Calculated properties

Ga$_{2}$SiS (space group I$\bar{4}$2d) / r²SCAN / bulk modulus: 69 GPa
Fr$_{2}$Cu$_{3}$ZrF$_{12}$ (space group R$\bar{3}$m) / r²SCAN / magnetic moment: 0.06 μB per atom
Cs$_{3}$LaPm$_{2}$Te$_{6}$ (space group C2/m) / r2SCAN+rVV10 shifted to the HSE06 gap (remark: 4f levels left out) / calculated onset above band gap: 0.65 eV / onset of direct absorption at 10 per μm: 2.75 eV / direct absorption at 589 nm: 0.00 per μm / efficiency of an ideal solar cell 0.5 μm thick by direct absorption: 7.2 %
olivine-type magnesium thioaluminate, H interstitial defect, at the chemical potential limit most favorable to the defect / r2SCAN with HSE06 band edges / formation energy with Fermi level in mid gap: 1.72 eV
Sr$_{3}$BiRhO$_{6}$ (space group R$\bar{3}$c), at 600 kelvin / r²SCAN / frequency below which heat is carried in 100 nm grains (50%): 61 cm-1 / frequency below which heat is carried in 100 nm grains (90%): 230 cm-1
Rh$_{2}$HfSn (space group I4/mmm) / r²SCAN / formation energy: -0.84 eV per atom
InAsS (space group P21/m) / HSE06 + SOC / undoped conductivity over relaxation time (third, 300 K): 5.4 ×10¹⁸ per Ω m s / undoped conductivity over relaxation time (third, 600 K): 9.2 ×10¹⁸ per Ω m s / undoped conductivity over relaxation time (third, 900 K): 14 ×10¹⁸ per Ω m s
C$_{10}$H$_{14}$CdN$_{4}$O$_{4}$ (space group P$\bar{1}$) / r2SCAN+rVV10 / electron effective mass: 4.50 electron masses
Zr3Cu4Si4 (space group Immm) / r²SCAN / superconducting temperature at other mu star (0.10): 1.3 K / superconducting temperature at other mu star (0.16): 0.32 K
tetragonal AgAuF$_{4}$ (110)/tetragonal AgInS$_{2}$ (110) stack / r2SCAN+rVV10 / work of separation: 0.707 J/m² / shortest distance across: 2.27 Å / interface dipole: -0.544 eV
CaI$_{2}$·2H$_{2}$O (space group C2/m) / r2SCAN+rVV10 shifted to the HSE06 gap / refractive index at long wavelengths: 1.76 / electronic permittivity: 3.10 / refractive index at 589 nm: 1.80 / birefringence at long wavelengths: 0.117 / birefringence at 589 nm: 0.130 / Abbe number: 28
CaZr2Pd9 (space group P4/mmm) / r²SCAN / colour CIELAB (L*): 83 / colour CIELAB (a*): -4 / colour CIELAB (b*): 1 / colour CIELAB (C*): 4
orthorhombic zirconium tungsten phosphate, F substituting for O, on the 8d position, fractional coordinates 0.03, 0.17, 0.42 / r2SCAN with HSE06 band edges (remark: further charges may be stable) / zero phonon line (hole capture at charge 0): 3.88 eV / relaxation energy (hole capture at charge 0): 1.19 eV / mean phonon energy (hole capture at charge 0): 93 meV / lower bound on the Huang Rhys factor (hole capture at charge 0): 12.8 / classical barrier to nonradiative capture (hole capture at charge 0): 1.52 eV / emission peak if radiative (hole capture at charge 0): 2.69 eV
KBiMgS3 (space group P21/m) / r2SCAN+rVV10 / energy above hull: 82 meV/atom / cohesive energy: 3.54 eV/atom / density: 3.63 g/cm³ / formation energy with spin-orbit coupling: -1.065 eV/atom
YPdF$_{5}$ (space group P$\bar{1}$) / r²SCAN / elastic constant (C45): -17.7 GPa / elastic constant (C46): 0.6 GPa / elastic constant (C56): 1.4 GPa
PaFeAl$_{2}$ (space group Cmcm) / r²SCAN / shear modulus: 61 GPa / Young's modulus: 154 GPa
Na6HgF12 (space group R-3) / r²SCAN / site moments (Hg): 0.57 μB
ReFeNi2 (space group Pmmm) / r²SCAN / density: 12.46 g/cm³ / energy above competing phases: 158 meV/atom / cohesive energy: 5.34 eV/atom / states at Fermi level: 0.59 per eV per atom
Mg$_{2}$NbIn$_{4}$ (space group I4/mmm) / r²SCAN / mean interband ε2 from 800 to 2500 nm: 24
AgMg$_{3}$(CO$_{3}$)$_{4}$ (space group C2) / r²SCAN / electron density of states mass: 6.7 m_e / effective density of conduction states at 300 K: 4.3e+20 per cm³ / distance to the next conduction band of its spin: 4.72 eV / hole mass: 16 m_e / hole density of states mass: 17 m_e / effective density of valence states at 300 K: 1.7e+21 per cm³
Cs$_{2}$CuAuCl$_{6}$ (space group I4/mmm) / r2SCAN+rVV10 shifted to the HSE06 gap / onset of direct absorption at 10 per μm: 0.91 eV / efficiency of an ideal solar cell 0.5 μm thick by direct absorption: 26.3 %
wurtzite-stannite CZTSe / PET-MAD-S 1.6+D3(BJ) (machine-learned potential) / highest zone-centre vibration of the computed cell: 229.9 cm⁻¹
Rb$_{2}$EuCuCl$_{6}$ (space group I4/mmm) / r2SCAN+rVV10 / magnetisation: 0.25 T / spin polarisation at Fermi level: 100 %
magnesium chromate(011) (space group Cmcm), spin-restricted / r²SCAN / surface ionization energy: 7.84 eV
K$_{2}$Eu$_{2}$BiSb (space group P4mm) / r2SCAN+rVV10 / nearest neighbours (Eu–Sb): 3.25 Å / nearest neighbours (Eu–Bi): 3.30 Å / nearest neighbours (K–Bi): 3.52 Å / nearest neighbours (K–Sb): 3.52 Å
CsPrS$_{2}$ (space group R$\bar{3}$m), N substituting for S / r2SCAN+rVV10 with HSE06 band edges (remark: further charges may be stable; 4f levels left out) / transition level above valence band (+2/+1): 1.02 eV / transition level below conduction band (+2/+1): 1.99 eV / transition level above valence band (+1/-1): 1.05 eV / transition level below conduction band (+1/-1): 1.95 eV
strontium germanate (space group P$\bar{1}$), N substituting for O, Wyckoff position 2i (0.31, 0.63, 0.67), at the chemical potential limit that most favours the defect / r2SCAN with HSE06 band edges / formation energy with Fermi level in mid gap: 2.43 eV
Cs$_{4}$Ni$_{3}$F$_{10}$ (space group Cmce) / r2SCAN+U / energy above hull: 0.0 meV/atom / density: 4.89 g/cm³
Rb$_{2}$KBi$_{2}$Cl$_{9}$ (space group P321) / r2SCAN+rVV10 / electron mass (in the ab plane): 1.0 m_e / electron mass (along c): 0.76 m_e
Mg$_{3}$NiO$_{4}$ (space group I4/mmm) / r2SCAN+U / largest atomic moment: 1.66 μB / magnetisation: 0.00 T / lead of parallel spins over the best other order: -93 meV per magnetic atom
Y$_{3}$Al$_{3}$Cr$_{2}$O$_{12}$ (space group Ia$\bar{3}$d) / r2SCAN (on a learned potential's structures, which DFT didn't relax again where its forces were small, with any size correction from that potential's own relaxations) (remark: here with no correction for the supercell's size) / migration barrier for O by vacancies in all three directions: 1.18 eV
Pd$_{2}$Ag$_{3}$ (space group R$\bar{3}$m) / PET-OMat-S (machine-learned potential) / shear modulus (Hill average): 39.75 GPa / Young's modulus (Hill average): 106.9 GPa / elastic constant C11: 180.5 GPa / elastic constant C12: 84.63 GPa / elastic constant C13: 78.10 GPa / elastic constant C33: 191.2 GPa